HSE06 predicts that Ca3Rh2Ge3O12 garnet has a theoretical band gap of 3.70 eV. r2SCAN+rVV10 gives Mn2Zr3Se8 (C2/m) a largest spin moment within a sphere of 4.32 μB. r2SCAN+SOC gives electrons as charge carriers in scheelite-type CaZnF4 a Seebeck coefficient at 300 K (doping 1e+18 per cm³) of -422 μV/K, a Seebeck coefficient at 300 K (doping 1e+19 per cm³) of -230 μV/K and a Seebeck coefficient at 300 K (doping 1e+20 per cm³) of -78 μV/K. HSE06 predicts that electrons as charge carriers in holmium hydride oxide (F-43m) has a Seebeck coefficient at 600 K (doping 1e+18 per cm³) of -686 μV/K, a Seebeck coefficient at 600 K (doping 1e+19 per cm³) of -488 μV/K, a Seebeck coefficient at 600 K (doping 1e+20 per cm³) of -294 μV/K and a Seebeck coefficient at 600 K (doping 1e+21 per cm³) of -126 μV/K. r2SCAN and HSE06 predicts that Sr4Ru2O9 (P321) has an elastic constant (C11) of 170 GPa, an elastic constant (C12) of 69.4 GPa, an elastic constant (C13) of 63.6 GPa, an elastic constant (C33) of 131 GPa, an elastic constant (C44) of 50.2 GPa and an elastic constant (C14) of 0.0 GPa. r²SCAN gives ordered Mg0.75Zn0.25O (Cmmm) an electron Frohlich coupling of 1.65, an electron polaron binding of 135 meV, an electron polaron mass of 0.45 m_e and a mean longitudinal polar phonon of 80 meV. When CuSbS2 (Pnma) is measured, the surface electron affinity is 3.43 eV (XPS). r2SCAN+rVV10 predicts that chalcostibite copper antimony disulfide (001) (outermost layer Sb, subsurface S, from the bulk band edges) has a surface electron affinity of 3.54 eV. HSE06+SOC predicts that hole carriers in Bi3AsTe3 (P2_1/m) has a Seebeck coefficient at 600 K (doping 1e+18 per cm³) of -101 μV/K, a Seebeck coefficient at 600 K (doping 1e+19 per cm³) of -97 μV/K, a Seebeck coefficient at 600 K (doping 1e+20 per cm³) of -40 μV/K and a Seebeck coefficient at 600 K (doping 1e+21 per cm³) of 95 μV/K. r²SCAN gives Ba5Mn5O14 (Ama2) a formation energy of -2.62 eV per atom. HSE06 predicts that CsInBiH (P3m1) has a lattice constant a of 4.787 Å, a lattice constant c of 6.820 Å, a density of 5.616 g/cm³, a mean distance to the nearest neighbour of 2.390 Å, a shortest distance from H to its first shell of neighbours of 1.829 Å and a longest distance from H to its first shell of neighbours of 1.829 Å. HSE06 gives Cd3Zn4SSe6 (Cm) (+0.75% uniaxial strain along [010]) a lattice constant a of 13.73 Å, a lattice constant b of 4.144 Å, a lattice constant c of 12.38 Å, a density of 5.231 g/cm³, a mean distance to the nearest neighbour of 2.487 Å and a shortest distance from Se to its first shell of neighbours of 2.456 Å. HSE06 gives BaW2O6 (Cmcm) a magnetic moment of 0.10 μB per atom. rev-vdW-DF2 gives SrAu3Si2 (C2/m) a density of states within about 0.4 eV of the Fermi level of 0.369 states/eV per atom. HSE06 predicts that CuAlGeTe4 (I-4) has a theoretical band gap of 0.78 eV. evGW@r2SCAN gives ordered Mg0.25Cd0.25Zn0.5Te0.75S0.25 (Cm) a theoretical band gap of 2.36 eV. r2SCAN+rVV10 predicts that the interface between Pd(111) and Hf-terminated SrHfO3(101) has a spacing of 2.16 Å. r²SCAN gives MgMnPd6 (I4mm) an elastic constant (C11) of 184 GPa, an elastic constant (C12) of 134 GPa, an elastic constant (C13) of 136 GPa, an elastic constant (C33) of 183 GPa, an elastic constant (C44) of 78.6 GPa and an elastic constant (C66) of 74.4 GPa. r2SCAN+rVV10 with HSE06 band edges gives a vacant S site in BiSbS3 (Pnma) (site 4c at 0.32 0.25 0.21) (remark: further charges may be stable) a transition level above valence band (+2/0) of 1.08 eV and a transition level below conduction band (+2/0) of 0.77 eV. r2SCAN+rVV10 gives Sn2SeS3 (Pmn21) an electron mass within layers of 0.36 m_e, an electron density of states mass of 0.86 m_e, an effective density of conduction states at 300 K of 2e+19 per cm³, a distance to the next conduction band of 0.00 eV, a hole mass of 0.69 m_e and a hole mass within layers of 0.51 m_e. HSE06 gives MgMoF6 (R-3) a sizes of the largest moments within atomic spheres (Mo) of 1.13 μB. r²SCAN predicts that SrIr4B4 (100) (P4_2/n) (outermost layer half a layer of Sr, subsurface Ir) has a work function of 3.10 eV. r²SCAN predicts that ordered In0.5Ga0.5N (Pmc2_1) has a hole mass (along a) of 0.38 m_e, a hole mass (along b) of 2.0 m_e and a hole mass (along c) of 2.3 m_e. HSE06+SOC gives holes in Ba3SrCa2Te6 (C2/m) a highest power factor over relaxation time (300 K) of 5.3 ×10¹⁰ W/(m K² s), a highest power factor over relaxation time (600 K) of 15 ×10¹⁰ W/(m K² s) and a highest power factor over relaxation time (900 K) of 25 ×10¹⁰ W/(m K² s). rVV10 gives AsF4 (P1) (at 6 GPa) a volume of 11.6 Å³ per atom. r²SCAN predicts that spinel Y2MgS4 has a mean Bader charge (Y) of 2.05 e, a mean Bader charge (Mg) of 1.69 e and a mean Bader charge (S) of -1.45 e. r2SCAN+rVV10 gives C13H12N2O5 (P-1) a hole mass (at 5° from [1−10]) of 5.3 m_e and a hole mass (at 4° from [110]) of 30 m_e. r2SCAN+rVV10 predicts that AgBr(100) [Fm-3m] on a CaSnO3(0001) [R-3] substrate, fit 2 has a work of separation of 0.710 J/m², a shortest distance across of 2.30 Å and an interface dipole of 2.14 eV. r²SCAN gives Li2NiSi3 (P63/mmc) an interband ε2 (3 eV) of 18 and an interband ε2 (5 eV) of 9.6. N12-SX gives InGeTe3 (P-31m) a theoretical band gap of 1.04 eV. LAK predicts that Ca4Bi2O (I4/mmm) has a hole mass (harmonic mean over directions) of 0.204 m_e. r²SCAN predicts that SrCdCl4 (I41/a) has a magnetic moment of 0.00 μB per atom. r2SCAN+rVV10 predicts that SrAgP (P6_3/mmc) has a bulk modulus of 64 GPa.